GFN1-xTB (tight binding) run on GaAlAs2 (Pm) finished: unit-cell volume = 364.9 Å³, number of formula units Z = 4
r²SCANh run on Fe2GeS4 (I-42m) finished: unit cell volume (14 atoms) = 321.4 Å³, volume per atom = 22.96 Å³
DFT (r2SCAN) run on Zr3In2Al (P4/mmm) finished: unit cell volume (6 atoms) = 126.3 Å³, volume per atom = 21.05 Å³
vdW-DF2 run on PtAg3Sn4 (P2/m) finished: conventional cell volume (Z = 1) = 215.9 Å³
HSEsol run on c-boron monoarsenide finished: unit cell volume (Z = 4) = 107.0 Å³, volume per atom = 13.37 Å³
r²SCAN+rVV10 run on KH2SCl (Pmma) finished: volume of the unit cell (Z = 2) = 225.0 Å³, volume per atom = 22.50 Å³
DFT (r2SCAN) run on ScZrP (P4/nmm) finished: unit cell volume (6 atoms) = 114.2 Å³, volume per atom = 19.04 Å³
rev-vdW-DF2 run on ZnHgTe2 (C2/m) finished: volume of the unit cell = 500.0 Å³, number of formula units Z = 4, volume per atom = 31.25 Å³
DFT-PBEsol run on HfSi2N4 (Imma) finished: unit cell volume = 279.0 Å³, number of formula units Z = 4
SevenNet-0 (machine-learned potential) run on Zr2SrBaO6 (Cmmm) finished: unit-cell volume = 299.2 Å³, number of formula units Z = 2, volume per atom = 14.96 Å³
EAM (force field) run on PtCo3Fe2 (P4mm) (remark: doubtful: it relaxed to a cell whose proportions differ from the given one's by over 8%) finished: cell volume (6 atoms) = 68.89 Å³, volume per atom = 11.48 Å³
DFT-PBE run on platinum (Fm-3m) finished: unit cell volume (4 atoms) = 62.57 Å³